Crystal; Space group; Case; Theory; Remark; Result
CaPb2O2Cl2; C2/m; -; r2SCAN+rVV10; -; "hole density of states mass 6.1 m_e; effective density of valence states at 300 K 3.8e+20 per cm³; distance to the next valence band 0.51 eV"
Hf3C2N; Immm; -; PBEsol with spin–orbit coupling; -; phonon-limited resistivity at 300 K 11.0 μΩ cm
CaTi2Ga4; I4/mmm, No. 139; neutral Vac_Ti, 28-atom cell, chemical potentials of the pure elements; DFT-PBEsol; -; defect formation energy 1.85 eV
KSmSeS; R3m; -; r2SCAN+rVV10; 4f levels left out; computed least direct gap 2.89 eV
Pb2CdSnSe4; R3m; +1.6% uniaxial strain along [0001]; DFT-HSE06; -; mean transverse strain -0.419 %
Sr2Mg4Au3Zn; P-4m2; -; DFT-r2SCAN; -; "interband ε2 (3 eV) 2.7; interband ε2 (5 eV) 4.4"
AgSn5As4; I4/mmm, No. 139; -; DFT-r2SCAN; -; states at the Fermi level 0.38 per eV per atom
Ba3CaFe2O9; P63/mmc, No. 194; -; r2SCAN+U; -; "electron mass (in the ab plane) 7.4 m_e; electron mass (along c) 8.3 m_e"
Ca2GaGeN; P21/m; -; DFT-HSE06; -; computed band gap 0.41 eV
Zr2AlN; R-3m, No. 166; -; DFT-r2SCAN; -; "interband ε2 (0.5 eV) 28; interband ε2 (0.75 eV) 23; interband ε2 (1 eV) 26; interband ε2 (1.25 eV) 25; interband ε2 (1.5 eV) 24; interband ε2 (2 eV) 23"
Pb8Cd(BO3)6; R-3, No. 148; -; r2SCAN shifted to the HSE06 gap; -; "refractive index at long wavelengths 2.00; electronic permittivity 3.99; refractive index at 589 nm 2.06; birefringence at long wavelengths 0.079; birefringence at 589 nm 0.091; Abbe number 24"
YbOs2Al10; Cmcm, No. 63; -; DFT-r2SCAN; -; "colour CIELAB (L*) 79; colour CIELAB (a*) -1; colour CIELAB (b*) -2; colour CIELAB (C*) 3"